[r2SCAN+rVV10 shifted to the HSE06 gap] hexagonal ZrS2 in P63mc, #186: calculated offset of the absorption onset above the band gap = 0.76 eV, direct optical absorption onset E_onset at 10 μm⁻¹ = 2.65 eV, direct absorption coefficient at 589 nm = 0.00 per μm, ideal solar cell efficiency η (thickness L = 0.5 μm, direct absorption) = 8.0 %
[r2SCAN shifted to the HSE06 gap] orthorhombic ZnMg3CsP3 in Pmm2, #25: calculated offset of the absorption onset above the band gap = 0.19 eV, direct optical absorption onset E_onset at 10 μm⁻¹ = 3.21 eV, direct absorption coefficient at 589 nm = 0.00 per μm, ideal solar cell efficiency η (thickness L = 0.5 μm, direct absorption) = 16.4 %
[r2SCAN+rVV10 shifted to the HSE06 gap] monoclinic BiInK2O in P21/m, #11: calculated offset of the absorption onset above the band gap = 0.02 eV, direct optical absorption onset E_onset at 10 μm⁻¹ = 1.85 eV, direct absorption coefficient at 589 nm = 20 per μm, ideal solar cell efficiency η (thickness L = 0.5 μm, direct absorption) = 24.2 %
[r2SCAN+rVV10 shifted to the HSE06 gap] monoclinic Hg2CaCs2Se4 in C2/m, #12: calculated offset of the absorption onset above the band gap = 0.03 eV, direct optical absorption onset E_onset at 10 μm⁻¹ = 3.00 eV, direct absorption coefficient at 589 nm = 2.6 per μm, ideal solar cell efficiency η (thickness L = 0.5 μm, direct absorption) = 22.5 %
[r2SCAN+rVV10 shifted to the HSE06 gap] triclinic Cu2RbP2S6 in P-1, #2: calculated offset of the absorption onset above the band gap = 0.08 eV, direct optical absorption onset E_onset at 10 μm⁻¹ = 0.63 eV, direct absorption coefficient at 589 nm = 1.5 per μm, ideal solar cell efficiency η (thickness L = 0.5 μm, direct absorption) = 14.5 %
[r2SCAN+U shifted to the HSE06 gap] monoclinic V4MgO8 in Pm, #6: calculated offset of the absorption onset above the band gap = 0.29 eV, direct optical absorption onset E_onset at 10 μm⁻¹ = 1.87 eV, direct absorption coefficient at 589 nm = 11 per μm, ideal solar cell efficiency η (thickness L = 0.5 μm, direct absorption) = 22.2 %
[r2SCAN shifted to the HSE06 gap] trigonal PtPdBaO6 in P312, #149: calculated offset of the absorption onset above the band gap = 0.26 eV, direct optical absorption onset E_onset at 10 μm⁻¹ = 1.29 eV, ideal solar cell efficiency η (thickness L = 0.5 μm, direct absorption) = 23.9 %
[r2SCAN shifted to the HSE06 gap] monoclinic YSi4B18C in C2/m, #12: calculated offset of the absorption onset above the band gap = 0.41 eV, direct optical absorption onset E_onset at 10 μm⁻¹ = 3.02 eV, direct absorption coefficient at 589 nm = 0.00 per μm, ideal solar cell efficiency η (thickness L = 0.5 μm, direct absorption) = 11.3 %
[r2SCAN shifted to the HSE06 gap with spin–orbit coupling] LiPbI3 in P21/m: calculated offset of the absorption onset above the band gap = 0.03 eV, direct optical absorption onset E_onset at 10 μm⁻¹ = 2.89 eV, direct absorption coefficient at 589 nm = 0.00 per μm, ideal solar cell efficiency η (thickness L = 0.5 μm, direct absorption) = 10.7 %
[r2SCAN+U shifted to the HSE06 gap] triclinic TiNb3P6O24 in P1, #1: calculated offset of the absorption onset above the band gap = 0.01 eV, direct optical absorption onset E_onset at 10 μm⁻¹ = 4.40 eV, direct absorption coefficient at 589 nm = 0.00 per μm, ideal solar cell efficiency η (thickness L = 0.5 μm, direct absorption) = 18.2 %
[r2SCAN+rVV10 shifted to the HSE06 gap] NaAgOsBr6 in P-31c: calculated offset of the absorption onset above the band gap = 0.06 eV, direct optical absorption onset E_onset at 10 μm⁻¹ = 1.34 eV, direct absorption coefficient at 589 nm = 4.6 per μm, ideal solar cell efficiency η (thickness L = 0.5 μm, direct absorption) = 31.4 %
[r2SCAN+rVV10 shifted to the HSE06 gap] monoclinic C7H8N2O2 in Cc, #9: calculated offset of the absorption onset above the band gap = 0.00 eV, direct optical absorption onset E_onset at 10 μm⁻¹ = 2.71 eV, direct absorption coefficient at 589 nm = 0.00 per μm, ideal solar cell efficiency η (thickness L = 0.5 μm, direct absorption) = 7.8 %
[r2SCAN+rVV10 shifted to the HSE06 gap] monoclinic Ga2InKI4 in P2/m, #10: calculated offset of the absorption onset above the band gap = 0.19 eV, direct optical absorption onset E_onset at 10 μm⁻¹ = 2.87 eV, direct absorption coefficient at 589 nm = 1.1 per μm, ideal solar cell efficiency η (thickness L = 0.5 μm, direct absorption) = 20.0 %
[r2SCAN shifted to the HSE06 gap] Ag2AuPS4 in Fmm2: calculated offset of the absorption onset above the band gap = 0.39 eV, direct optical absorption onset E_onset at 10 μm⁻¹ = 3.14 eV, direct absorption coefficient at 589 nm = 0.00 per μm, ideal solar cell efficiency η (thickness L = 0.5 μm, direct absorption) = 9.9 %
[r2SCAN+rVV10 shifted to the HSE06 gap] Pb2PoI2 in R-3m: calculated offset of the absorption onset above the band gap = 0.39 eV, direct optical absorption onset E_onset at 10 μm⁻¹ = 2.44 eV, direct absorption coefficient at 589 nm = 1.0 per μm, ideal solar cell efficiency η (thickness L = 0.5 μm, direct absorption) = 19.3 %
[r2SCAN+rVV10 shifted to the HSE06 gap] tetragonal Sn3Cs4Br10 in I4/mmm, #139: calculated offset of the absorption onset above the band gap = 0.00 eV, direct optical absorption onset E_onset at 10 μm⁻¹ = 2.16 eV, direct absorption coefficient at 589 nm = 9.5 per μm, ideal solar cell efficiency η (thickness L = 0.5 μm, direct absorption) = 32.9 %
[r2SCAN+rVV10 shifted to the HSE06 gap] monoclinic NaAsSe3 in P21, #4: calculated offset of the absorption onset above the band gap = 0.08 eV, direct optical absorption onset E_onset at 10 μm⁻¹ = 1.89 eV, direct absorption coefficient at 589 nm = 17 per μm, ideal solar cell efficiency η (thickness L = 0.5 μm, direct absorption) = 29.6 %
[r2SCAN shifted to the HSE06 gap with spin–orbit coupling] orthorhombic GaBiCaO4 in Cmcm, #63: calculated offset of the absorption onset above the band gap = 0.53 eV, direct optical absorption onset E_onset at 10 μm⁻¹ = 3.12 eV, direct absorption coefficient at 589 nm = 0.00 per μm, ideal solar cell efficiency η (thickness L = 0.5 μm, direct absorption) = 4.9 %
[r2SCAN+rVV10 shifted to the HSE06 gap] CuAsO2 in P-1: calculated offset of the absorption onset above the band gap = 0.82 eV, direct optical absorption onset E_onset at 10 μm⁻¹ = 3.36 eV, direct absorption coefficient at 589 nm = 0.00 per μm, ideal solar cell efficiency η (thickness L = 0.5 μm, direct absorption) = 5.0 %
[r2SCAN+rVV10 shifted to the HSE06 gap] Ca2YAgTe4 in P2/m: calculated offset of the absorption onset above the band gap = 1.12 eV, direct optical absorption onset E_onset at 10 μm⁻¹ = 2.77 eV, direct absorption coefficient at 589 nm = 0.58 per μm, ideal solar cell efficiency η (thickness L = 0.5 μm, direct absorption) = 11.3 %
[r2SCAN+rVV10 shifted to the HSE06 gap] monoclinic PtP2Br8 in C2/m, #12: calculated offset of the absorption onset above the band gap = 0.31 eV, direct absorption coefficient at 589 nm = 0.00 per μm, ideal solar cell efficiency η (thickness L = 0.5 μm, direct absorption) = 9.1 %
[r2SCAN+rVV10 shifted to the HSE06 gap] triclinic Rb3GePSe7 in P-1, #2: calculated offset of the absorption onset above the band gap = 0.11 eV, direct optical absorption onset E_onset at 10 μm⁻¹ = 3.06 eV, direct absorption coefficient at 589 nm = 0.00 per μm, ideal solar cell efficiency η (thickness L = 0.5 μm, direct absorption) = 10.2 %
[r2SCAN+rVV10 shifted to the HSE06 gap] CaYAuTe3 in Pnma: calculated offset of the absorption onset above the band gap = 0.08 eV, direct optical absorption onset E_onset at 10 μm⁻¹ = 2.33 eV, direct absorption coefficient at 589 nm = 6.4 per μm, ideal solar cell efficiency η (thickness L = 0.5 μm, direct absorption) = 26.1 %
[r2SCAN+rVV10 shifted to the HSE06 gap] monoclinic Zn2BaRb2Se4 in C2/m, #12: calculated offset of the absorption onset above the band gap = 0.30 eV, direct optical absorption onset E_onset at 10 μm⁻¹ = 3.74 eV, direct absorption coefficient at 589 nm = 0.00 per μm, ideal solar cell efficiency η (thickness L = 0.5 μm, direct absorption) = 7.5 %